Calculated properties

| compound | symmetry | case | expt. | functional | result |
|---|---|---|---|---|---|
| α-titanium (10$\bar{1}$0) surface | - | 7.6 Å film | Ti (P63/mmc): work function 4.16 eV (thermionic) | DFT-PBE | work function 3.82 eV |
| P$_{2}$OSF$_{4}$ | #36 | - | - | r²SCAN+D4 | density 2.15 g/cm^3 |
| CeNiZn | #189 | - | - | DFT (r2SCAN) | density 8.12 g/cm^3; energy of cohesion 3.73 eV per atom; total density of states (TDOS) at E$_{F}$ 1.06 per eV per atom |
| AgAuP$_{2}$O$_{6}$ | #8 | - | - | DFT-PBE | density 2.77 g/cm^3; E$_{compound}$ − E$_{competing}$ phases 13 meV/atom; energy of cohesion 4.59 eV per atom |
| ErCuSb$_{2}$ | #129 | - | - | DFT (r2SCAN) | enthalpy of formation -0.65 eV per atom |
| NaHf3P4 | R-3m | - | - | DFT (r2SCAN) | density 7.13 g/cm^3; energy of cohesion 5.40 eV per atom; total density of states (TDOS) at E$_{F}$ 0.233 per eV per atom |
| K$_{2}$Cu$_{2}$HfTe$_{4}$ | #21 | - | - | r²SCAN+rVV10 | atomic volume 29.7 Å3/atom |
| IrCoCdSi | P4mm | - | - | PET-OMat-S (machine-learned potential) | bulk modulus K 165 GPa |